| Formula | Space group | Theory | Result | measured |
|---|---|---|---|---|
| Li₄Zn₂F₉ | P-3c1 | r2SCAN | hull distance 29 meV per atom; cohesive energy 3.85 eV per atom; density of states at the Fermi level 0.57 per eV per atom; unenhanced Sommerfeld coefficient γ 20.1 mJ/(mol K²); crystal density 3.71 g cm⁻³ | - |
| Tl₅USe₄ | C2/m | r2SCAN+rVV10 | hull distance 41 meV per atom; cohesive energy 3.59 eV per atom; density of states at the Fermi level 0.23 per eV per atom; unenhanced Sommerfeld coefficient γ 5.5 mJ/(mol K²); crystal density 8.62 g cm⁻³; formation enthalpy with spin-orbit coupling -0.673 eV per atom | - |
| SrRhIr | Imma | r2SCAN | hull distance 16 meV per atom; cohesive energy 5.10 eV per atom; density of states at the Fermi level 0.93 per eV per atom; unenhanced Sommerfeld coefficient γ 6.54 mJ/(mol K²); crystal density 11.16 g cm⁻³; formation enthalpy with spin-orbit coupling -0.318 eV per atom | - |
| YNb₂Al₄ | I4/mmm | r2SCAN | hull distance 0.0 meV per atom; cohesive energy 4.96 eV per atom; density of states at the Fermi level 0.44 per eV per atom; unenhanced Sommerfeld coefficient γ 7.21 mJ/(mol K²); crystal density 4.90 g cm⁻³ | - |
| CaInBi | Pnma | r2SCAN+rVV10 | hull distance 66 meV per atom; cohesive energy 3.07 eV per atom; density of states at the Fermi level 0.24 per eV per atom; unenhanced Sommerfeld coefficient γ 1.71 mJ/(mol K²); crystal density 6.54 g cm⁻³; formation enthalpy with spin-orbit coupling -0.589 eV per atom | - |
| BaYbZn2Sn2 | P-3m1 | r2SCAN | hull distance 2 meV per atom; cohesive energy 2.87 eV per atom; density of states at the Fermi level 0.32 per eV per atom; unenhanced Sommerfeld coefficient γ 4.56 mJ/(mol K²); crystal density 6.96 g cm⁻³; formation enthalpy with spin-orbit coupling -0.622 eV per atom | - |
| YPd12B4 | Im-3 | r2SCAN | hull distance 40 meV per atom; cohesive energy 4.98 eV per atom; density of states at the Fermi level 0.18 per eV per atom; unenhanced Sommerfeld coefficient γ 7.1 mJ/(mol K²); crystal density 9.68 g cm⁻³ | - |
| Zr₂Al | I4/mcm | r2SCAN | hull distance 47 meV per atom; cohesive energy 5.35 eV per atom; density of states at the Fermi level 0.94 per eV per atom; unenhanced Sommerfeld coefficient γ 6.63 mJ/(mol K²); crystal density 5.51 g cm⁻³ | Zr2Al (phase not stated): density 5.654 g/cm³ (X-ray density) |